First-principles data

Task: estimate the r2SCAN+rVV10 with HSE06 band edges result for a N-for-O substitution (N(O)) in Au2O(SeO3)2 [Pba2, no. 32] (4c position, (x, y, z) = (0.12, 0.62, 0.36)).
Answer: transition level above valence band (+1/0) 0.38 eV, transition level below conduction band (+1/0) 2.62 eV, transition level above valence band (0/-1) 1.98 eV and transition level below conduction band (0/-1) 1.02 eV

Task: estimate the r2SCAN+rVV10 with dielectric-dependent hybrid r2SCAN band edges result for a cubic GaP(110)/cubic AlP(110) stack.
Answer: valence offset (film less substrate) 0.72 eV
In the lab, the interface of AlP with GaP (zincblende) shows a valence band offset of 0.55 eV (GaP's edge is the higher).